Computed values

Within DFT (r2SCAN), cubic Ti4CuS8 (F-43m) is found to have a volume of the conventional unit cell of 975.5 Å³ and a number of atoms in the cell of 52.

Within DFT (PBEsol), CaMgSe2 (R3m) is found to have a volume of the conventional unit cell (hexagonal axes, 12 atoms) of 274.1 Å³.

Sn3GeO8 (Pmm2) was studied in DFT (PBE), where its volume of the conventional unit cell (24 atoms) equals 286.0 Å³.

Within DFT (r2SCAN), trigonal IrPbPAs (P3m1) is found to have a volume of the conventional unit cell of 100.3 Å³ and a number of atoms in the cell of 4.

rhombohedral Ti4Hf3N7 (R-3m) was studied in DFT (PBE), where its volume of the conventional unit cell (hexagonal axes, Z = 3) equals 441.7 Å³ and its volume per atom equals 10.52 Å³.

cubic SnO2 (Pa-3) was studied in DFT (PBE), where its volume of the conventional unit cell equals 137.1 Å³ and its number of formula units Z equals 4.

tetragonal ZnGeSn2N4 (I-4) was studied in CHGNet 0.3.0 (machine-learned potential), where its volume of the conventional unit cell equals 227.6 Å³ and its number of atoms in the cell equals 16.

Within DFT (r2SCAN), rhombohedral Hf3Li2Te7 (R3) is found to have a volume of the conventional unit cell (hexagonal axes, 72 atoms) of 2151 Å³.

Within r²SCAN+U, Na2Mn2O3 (P43212) is found to have a volume of the conventional unit cell (28 atoms) of 377.2 Å³ and a volume per atom of 13.47 Å³.

Within hybrid DFT (HSE06), Pt2Si (I4/mmm) is found to have a volume of the conventional unit cell (6 atoms) of 91.98 Å³.

tetragonal Ni9Co2Rh (P4/mmm) was studied in MACE-MPA-0 (machine-learned potential), where its volume of the conventional unit cell (Z = 1) equals 135.5 Å³.

awaruite (FeNi3) was studied in SevenNet-0 (machine-learned potential), where its volume of the conventional unit cell (Z = 1) equals 44.16 Å³.

hexagonal Pd5Sr (P6/mmm) was studied in DFT (r2SCAN), where its volume of the conventional unit cell equals 111.4 Å³, its number of atoms in the cell equals 6 and its volume per atom equals 18.56 Å³.

rhombohedral Zn3Al (R-3m) was studied in PET-OMat-S (machine-learned potential), where its volume of the conventional unit cell (hexagonal axes, Z = 3) equals 186.0 Å³.

Within PET-OMat-S (machine-learned potential), tetragonal SnTa2 (I4/mmm) is found to have a volume of the conventional unit cell (6 atoms) of 115.6 Å³ and a volume per atom of 19.27 Å³.

tetragonal GaNiTa (I4mm) was studied in PET-OMat-S (machine-learned potential), where its volume of the conventional unit cell equals 85.85 Å³, its number of formula units Z equals 2 and its volume per atom equals 14.31 Å³.

Within SevenNet-l3i5 (machine-learned potential), BaNaN (I4mm) is found to have a volume of the conventional unit cell (Z = 2) of 131.6 Å³.

Within DFT (r2SCAN), Ni3IrS8 (P-3m1) is found to have a volume of the conventional unit cell (12 atoms) of 198.5 Å³.

monoclinic ScNa2RbCl6 (C2) was studied in r²SCAN+rVV10, where its volume of the conventional unit cell equals 601.0 Å³ and its number of formula units Z equals 2.

Within PET-OMat-S (machine-learned potential), trigonal Al2EuSi2 (P-3m1) is found to have a volume of the conventional unit cell (Z = 1) of 107.4 Å³.

Co21NiPt2 (Immm) was studied in DFT (r2SCAN), where its volume of the conventional unit cell (48 atoms) equals 542.1 Å³.

Within DFT (r2SCAN), Y3LuSi4 (Cm) is found to have a volume of the conventional unit cell (32 atoms) of 683.2 Å³ and a volume per atom of 21.35 Å³.

CuBr2Cl4 (P-1) was studied in DFT (PBE), where its volume of the conventional unit cell equals 270.0 Å³, its number of atoms in the cell equals 7 and its volume per atom equals 38.57 Å³.

monoclinic K2S2O4ClF (Pm) was studied in SevenNet-l3i5 (machine-learned potential), where its volume of the conventional unit cell equals 219.4 Å³ and its number of atoms in the cell equals 10.